DFT results

[SevenNet-l3i5 (machine-learned potential)] cubic Mn3Ge (space group Pm-3n): unit cell volume = 96.63 Å³, number of atoms in the cell = 8
[r²SCAN] tetragonal Ni2TiSc (space group P4/mmm): cell volume V = 58.49 Å³, number of atoms in the cell = 4
[MACE-MPA-0 (machine-learned potential)] rhombohedral NiCoGe2Si2 (space group R3m): volume of the conventional unit cell (hexagonal axes, 18 atoms) = 258.6 Å³
[GGA-PBE] rhombohedral SmKS2 (space group R-3m): volume of the conventional unit cell (hexagonal axes) = 329.3 Å³, number of formula units Z = 3